Simulation summary

LiGe2P2 (space group R-3m)
functional: DFT-PBEsol
Allen–Dynes logarithmic average frequency: 10.2 meV
London magnetic penetration depth of the defect-free crystal: 68 nm
ξ_clean: 424 nm
superconducting gap variation over the Fermi surface: 45 %
λ⟨ω²⟩: 171 meV²

ZrOsSb (space group #216)
functional: DFT-PBEsol
Allen–Dynes logarithmic average frequency: 14.7 meV
London magnetic penetration depth of the defect-free crystal: 62 nm
ξ_clean: 46 nm
superconducting gap variation over the Fermi surface: 30 %
λ⟨ω²⟩: 211 meV²

Ca2GaSi3 (space group P3m1)
functional: DFT-PBEsol
Allen–Dynes logarithmic average frequency: 12.1 meV
London magnetic penetration depth of the defect-free crystal: 56 nm
ξ_clean: 59 nm
superconducting gap variation over the Fermi surface: 36 %
λ⟨ω²⟩: 392 meV²

CoCuSi4 (space group #166)
functional: DFT-PBEsol
Allen–Dynes logarithmic average frequency: 15.1 meV
London magnetic penetration depth of the defect-free crystal: 40 nm
ξ_clean: 2089 nm
λ⟨ω²⟩: 236 meV²

Sr2RhGe (space group #129)
functional: DFT-PBEsol
Allen–Dynes logarithmic average frequency: 10.6 meV
λ⟨ω²⟩: 31 meV²

Mg4Rh2H11 (space group #99)
functional: DFT-PBEsol
Allen–Dynes logarithmic average frequency: 62.6 meV
London magnetic penetration depth of the defect-free crystal: 73 nm
ξ_clean: 49 nm
superconducting gap variation over the Fermi surface: 20 %
λ⟨ω²⟩: 6741 meV²